DFT results

HSEsol run on V2MoAu [P4/mmm, no. 123], on the lattice of Ti2MoAu finished: computed bandgap energy = 0.00 eV
rev-vdW-DF2 run on HfSn4S4Se6 [P3m1, no. 156] finished: energy at which optical absorption first reaches 10 per micrometre = 1.636 eV, reflectivity at 589 nm = 38.43 %, refractive index at a wavelength of 589 nm = 3.929, extinction coefficient κ (λ = 589 nm) = 1.109, refractive index at a wavelength of 193 nm = 1.446, extinction coefficient κ (λ = 193 nm) = 2.401
DFT (r2SCAN) run on Ba3O2(O2) [Cmcm, no. 63] finished: magnetization M = 0.00 μB per atom
r²SCAN with HSE06 band edges run on Sr6CaHf(BO3)6 [R-3, no. 148], v_B (remark: further charges may be stable) finished: transition level ε(+2/+1) measured from the VBM = 0.70 eV, transition level ε(+2/+1) measured down from the CBM = 5.77 eV, transition level ε(+1/0) measured from the VBM = 1.71 eV, donor ionization energy (+1/0) = 4.75 eV, acceptor ionization energy (0/-1) = 2.40 eV, transition level ε(0/-1) measured down from the CBM = 4.07 eV
DFT (r2SCAN) run on TlIrF6 [R-3] finished: average Tl Bader charge = 0.97 e, average Ir Bader charge = 2.50 e, average F Bader charge = -0.58 e
r²SCAN+rVV10 run on SnSe5 [C2/m, no. 12] finished: modulus of rigidity (G) = 18.2 GPa, modulus of elasticity in tension = 46.2 GPa, Poisson's ratio σ = 0.27, crystal density = 5.61 g/cm3, bulk modulus B = 27.3 GPa, universal anisotropy index A^U = 3.2
DFT (r2SCAN) run on SrYAl4 [F-43m, no. 216] finished: lowest optical phonon frequency at Γ (imaginary shown as negative) = 142.4 1/cm
DFT (r2SCAN) run on Ti3V2Zn [P4/mmm, no. 123] finished: magnetization M = 0.00 μB per atom
r²SCAN+rVV10 run on FeHfZrS5 [C2/m, no. 12] finished: atomic volume = 20.4 Å³ per atom
DFT-PBEsol run on Mn2N (dimanganese nitride) [P63/mmc, no. 194] finished: atomic volume = 8.5 Å³ per atom
r²SCAN-L run on Ti2Ge [P-62m, no. 189] (remark: doubtful: it includes the strain energy of another functional's geometry) finished: ΔEf = -0.61 eV atom⁻¹
r²SCAN+rVV10 run on face-centered cubic Ag(111) grown on trigonal Ho2O2Se(0001) (remark: this method failed a lab check: work of separation) finished: work of separation (WoS) = 0.776 J/m^2
BEEF-vdW run on HfZr2Cu [P4/mmm, no. 123], on the lattice of HfZr2Ag finished: near-Fermi-level density of states (DOS, window half-width ≈ 0.2 eV) = 0.851 states/eV per atom, avg. Fermi velocity vF = 2.471 10⁵ m/s
DFT (r2SCAN) run on Ba3Mg2Zn4 [C2/m] finished: reflectance at a wavelength of 450 nm = 51 %, reflectance at a wavelength of 550 nm = 50 %, reflectance at a wavelength of 633 nm = 63 %, reflectance at a wavelength of 650 nm = 64 %
DFT-PBEsol run on Nb4CoPt3Al4 [Pm, no. 6], -2.4% uniaxial strain along [010] finished: atomic volume = 15.2 Å³ per atom
DFT-PBEsol run on TlFeH6 [R-3, no. 148] (remark: not the ground state) finished: atomic volume = 8.3 Å³ per atom